{"formula": "BaV2O6 (barium metavanadate)", "sg": "P21/c, monoclinic", "xc": "r2SCAN meta-GGA", "m*_DOS (electrons) [m_e]": 5.3, "electron effective density of states (Nc) at 300 K [cm⁻³]": 3.1e+20, "splitting between the lowest and second-lowest conduction bands [eV]": 0.00, "effective hole mass [m_e]": 2.2, "mh* (DOS) [m_e]": 4.7, "effective density of states at the valence band edge at 300 K [cm⁻³]": 2.5e+20}
{"formula": "amorphous Ge34Te37Se29", "xc": "r²SCAN+rVV10", "remark": "a learned potential made the glass; its conductivities tend to be high", "glass-limit thermal conductivity at 300 K from Cahill's formula [W/(m K)]": 0.27, "Cahill-Pohl minimum thermal conductivity at high temperature [W/(m K)]": 0.27, "longitudinal sound velocity vl [km s⁻¹]": 2.37, "transverse sound velocity vt [km s⁻¹]": 1.27}
{"formula": "SrAgAlF6", "sg": "P-31c, trigonal", "xc": "r²SCAN shifted to the HSE06 gap", "direct absorption onset at α = 1 μm⁻¹ [eV]": 5.91, "computed onset energy in excess of the band gap Eg [eV]": 0.83, "direct absorption onset at α = 10 μm⁻¹ [eV]": 8.22, "direct absorption coefficient at 589 nm [per μm]": 0.00, "ideal solar conversion efficiency of a 0.5 micron thick PV cell without phonon-assisted absorption [%]": 0.0}
{"formula": "Sn3Si2", "sg": "Imma, orthorhombic", "xc": "AM05", "volume per atom [Å³ per atom]": 28.8}
{"formula": "Mg3Pb3Se2Te4", "sg": "P3m1, trigonal", "xc": "MACE-MPA-0 (machine-learned potential)", "volume per atom [Å³ per atom]": 37.6}
{"formula": "LaV2O6(IO3)", "sg": "Pbcm", "case": "Si on V's site, site 4c at 0.47 0.25 0", "xc": "r²SCAN with HSE06 band edges", "remark": "further charges may be stable", "ε(0/-) − Ev [eV]": 1.39, "Ec − ε(0/-) [eV]": 2.56}
{"formula": "CuPd(110) coating on calcium hexaboride-structured yttrium hexaboride (111)", "xc": "r²SCAN+rVV10", "remark": "this method failed its lab check", "interfacial work of separation [J/m²]": 2.72, "work of adhesion Wad (at most 2γ_metal) [J/m²]": 2.72, "wetting angle θ [°]": 67}
{"formula": "LaPd2Sn", "sg": "P63/mmc", "xc": "r2SCAN meta-GGA", "real part of the dielectric function at 633 nm": -0.67, "imaginary part of the dielectric function at 633 nm": 8.5}
{"formula": "RbCaGeBr5", "sg": "C2/c", "xc": "HSE06 hybrid DFT", "computed bandgap [eV]": 4.04}
{"formula": "Zr3Pt", "sg": "Pm-3n", "xc": "r2SCAN meta-GGA", "ΔHf [eV atom⁻¹]": -0.61}
{"formula": "Gd3InO", "sg": "Pm-3m, cubic", "xc": "MACE-MPA-0 (machine-learned potential)", "ΔHf [eV atom⁻¹]": -1.48}
{"formula": "Ca2Ag2Sn", "sg": "P4/mbm, tetragonal", "xc": "r2SCAN meta-GGA", "electric field gradient Vzz at Sn [×10²¹ V/m²]": 6.86, "ηQ(Sn)": 0.00}